Computed values

r2SCAN + spin-orbit coupling run on AgCuZnSnTe₄ [I-4, No. 82], negative charge carriers (e⁻) (remark: The undoped crystal's own electrons and holes change the coefficient by 10 μV/K or more up to 10¹⁹ per cm³ at 300 K, up to 10²⁰ at 600 K and up to 10²⁰ at 900 K, and the second set's often at heavier doping and lower temperature too. Those values hang on the overlap, and on giving electrons and holes the same relaxation time. r2SCAN can close a real gap. HSE06 gives these bands a gap of 0.24 eV) finished: largest ratio of power factor to scattering time at room temperature = 3.0 ×10¹⁰ W/(m K² s), largest ratio of power factor to scattering time at 600 K = 10 ×10¹⁰ W/(m K² s), largest ratio of power factor to scattering time at 900 K = 19 ×10¹⁰ W/(m K² s)
r2SCAN + spin-orbit coupling run on CuMg14AlO16 [Pmmm], holes (remark: The undoped crystal's own electrons and holes change the coefficient by 10 μV/K or more up to 10¹⁸ per cm³ at 900 K, and the second set's often at heavier doping and lower temperature too. Those values hang on the gap, and on giving electrons and holes the same relaxation time. r2SCAN usually makes a gap too narrow. HSE06 gives these bands a gap of 2.64 eV) finished: largest ratio of power factor to scattering time at room temperature = 8.2 ×10¹⁰ W/(m K² s), largest ratio of power factor to scattering time at 600 K = 12 ×10¹⁰ W/(m K² s), largest ratio of power factor to scattering time at 900 K = 14 ×10¹⁰ W/(m K² s)